| Compound | Symmetry | Theory | Density of states effective mass for electrons [m_0] | CB effective density of states at 300 K [cm⁻³] | Energy separation to the next conduction band [eV] | Hole effective mass m_h* [m_0] | Hole DOS mass m_dh [m_0] | Effective DOS N_v (T = 300 K) [cm⁻³] |
|---|---|---|---|---|---|---|---|---|
| TlAgPb2Cl6 | #146 | r2SCAN+rVV10 | 5.1 | 2.9e+20 | 0.18 | 8.9 | 14 | 1.3e+21 |